Simulation summary

[GW (G₀W₀@r²SCAN)] Cu2NiO2 (C2/c): quasiparticle weight at valence top = 0.66, quasiparticle weight at conduction bottom = 0.63
[GW (G₀W₀@r²SCAN)] ordered GaAs0.875P0.125 (F-43m, #216): quasiparticle weight at valence top = 0.78, quasiparticle weight at conduction bottom = 0.79, calculated band gap with spin-orbit coupling = 1.52 eV
[GW (G₀W₀@HSE06)] LaCuZnP2 (P3m1, #156): quasiparticle weight at valence top = 0.76, quasiparticle weight at conduction bottom = 0.78
[GW (G₀W₀@r²SCAN)] G-type lanthanum disilicate: quasiparticle weight at valence top = 0.79
[GW (G₀W₀@HSE06)] AgCd2GaO4 (I-42m, #121): quasiparticle weight at valence top = 0.76, quasiparticle weight at conduction bottom = 0.83
[GW (G₀W₀@r²SCAN)] La3ZnAlS7 (P63, #173): quasiparticle weight at valence top = 0.77, quasiparticle weight at conduction bottom = 0.79
[GW (G₀W₀@r²SCAN)] ZrIrBi (F-43m, #216): quasiparticle weight at valence top = 0.76, quasiparticle weight at conduction bottom = 0.79